DFT results

glassy Si-Al-Y-O (cation ratio Si:Al:Y = 70:18:12) / r2SCAN meta-GGA (remark: a learned potential made the glass) / computed band gap including tail states: 4.897 eV